Simulation summary

Calculations on Al4Os2Ru3Fe (P4/mmm) with r²SCAN yield an enthalpy of formation of -0.5 eV per atom.